DFT results

Calculations on Sr2AgZn (P4/mmm) with DFT-r2SCAN yield a ρ × λ parallel to the c axis of 11.81 10⁻¹⁶ Ω m².
With DFT-PBEsol, we obtain for tetragonal SrSnP (#129) a ρ × λ parallel to the c axis of 71.82 10⁻¹⁶ Ω m².
Calculations on tetragonal ScPt₃Al₂ (#123) with DFT-r2SCAN yield a ρ × λ parallel to the c axis of 20.56 10⁻¹⁶ Ω m².